Computed values

formula, symmetry, method, result
tetragonal Y2AgZn4Al3, P-4m2, r2SCAN meta-GGA, "electrons per atom (filled shells, Y 4d) 2.4; band centre from the Fermi level (filled shells, Y 4d) -1.96 eV; electrons per atom (filled shells, Ag 4d) 9.8; band centre from the Fermi level (filled shells, Ag 4d) -5.18 eV; electrons per atom (filled shells, Zn 3d) 9.9; band centre from the Fermi level (filled shells, Zn 3d) -7.60 eV"
Cs2CaSnBr6, Fm-3m, r2SCAN+rVV10, "electrons per atom (filled shells, Cs 5p) 6.0; band centre from the valence band top (filled shells, Cs 5p) -7.70 eV; electrons per atom (filled shells, Sn 5s) 2.0; band centre from the valence band top (filled shells, Sn 5s) -4.61 eV; electrons per atom (filled shells, Sn 5p) 1.4; electrons per atom (filled shells, Br 4p) 5.6"
monoclinic C6H8NO3P, P2_1, r2SCAN+rVV10, "electrons per atom (filled shells, C 2p) 2.9; band centre from the valence band top (filled shells, C 2p) -4.12 eV; electrons per atom (filled shells, H 1s) 0.6; band centre from the valence band top (filled shells, H 1s) -6.03 eV; electrons per atom (filled shells, P 3p) 1.3; band centre from the valence band top (filled shells, P 3p) -5.16 eV"
KLiSe2, I-42d, r2SCAN+rVV10, "electrons per atom (filled shells, K 3p) 6.0; band centre from the Fermi level (filled shells, K 3p) -14.22 eV; electrons per atom (filled shells, Se 4p) 4.8; band centre from the Fermi level (filled shells, Se 4p) -2.49 eV"